{"formula": "I41/a BaMoO4(101) on P-3m1 Ge2Sb2Te5(0001)", "xc": "r2SCAN+rVV10", "work of separation [J/m²]": 0.280, "shortest distance across [Å]": 3.20, "interface dipole [eV]": -0.417}
{"formula": "MgI2(0001) covered by Li2Se(111)", "xc": "r2SCAN+rVV10", "work of separation [J/m²]": 0.231, "shortest distance across [Å]": 2.98, "interface dipole [eV]": 0.292}
{"formula": "Bi2Al4O9(010) covered by ZrRh3(110)", "xc": "r2SCAN+rVV10", "remark": "this method failed a lab check: work of separation", "work of separation [J/m²]": 1.62}
{"formula": "SnO2(100) covered by LaScO3(001), coincidence cell 2", "xc": "r2SCAN+rVV10", "work of separation [J/m²]": 2.47, "shortest distance across [Å]": 2.03, "interface dipole [eV]": -2.61}
{"formula": "P-3m1 SnS2(0001) on R-3m B6O(0001)", "xc": "r2SCAN+rVV10", "work of separation [J/m²]": 1.72, "shortest distance across [Å]": 1.83, "interface dipole [eV]": 0.763}
{"formula": "Mn2Au(001) covered by TiIr3(100)", "xc": "r2SCAN+rVV10", "work of separation [J/m²]": 4.19, "shortest distance across [Å]": 2.40, "contact potential [eV]": 1.14}
{"formula": "t-HfO2(001) covered by Ag2BaGeS4(001)", "xc": "r2SCAN+rVV10", "work of separation [J/m²]": 0.719, "shortest distance across [Å]": 2.65, "interface dipole [eV]": -0.505}
{"formula": "double-layer MoSSe", "xc": "r2SCAN+rVV10", "remark": "this method failed a lab check: work of separation", "work of separation [J/m²]": 0.355}
{"formula": "t-ZrO2(100) covered by Cu6Sn5(001)", "xc": "r2SCAN+rVV10", "remark": "this method failed a lab check: work of separation", "work of separation [J/m²]": 1.12}
{"formula": "SnS2(0001) covered by ZnO(0001)B, coincidence cell 2", "xc": "r2SCAN+rVV10", "work of separation [J/m²]": 0.618, "shortest distance across [Å]": 2.26, "interface dipole [eV]": -0.424}
{"formula": "MgSiAs2(101) covered by AgGaSe2(101), coincidence cell 2", "xc": "r2SCAN+rVV10", "work of separation [J/m²]": 0.91, "shortest distance across [Å]": 2.37, "interface dipole [eV]": -0.11}
{"formula": "La2SiO5(010) covered by TiO2(100) (P4_2/mnm)", "xc": "r2SCAN+rVV10", "work of separation [J/m²]": 0.88, "shortest distance across [Å]": 1.81, "interface dipole [eV]": 1.21}